First-principles data

## Mo4N3 (space group Imm2), (110) surface, slab: large
r2SCAN results
r²SCAN adsorption energy of OH: -1.931 eV